Computed values

Q: What does DFT-r2SCAN give for Zn2SnPbAs2Sb2 (space group C2)?
A: The cell volume V is 464.8 Å³ and the number of formula units Z is 2.

Q: What does r2SCAN+rVV10 give for Na2ZrS3 (space group C2/m)?
A: The cell volume V (Z = 4) is 496.3 Å³.